We ran r2SCAN with HSE06 band edges on N on S's site in Zn8Se7S in F-43m (in the growth that favours it most) and found that its formation energy with Fermi level at valence band top (charge +1) is 3.22 eV, its formation energy with Fermi level at valence band top (charge 0) is 2.75 eV and its formation energy with Fermi level at valence band top (charge -1) is 2.87 eV.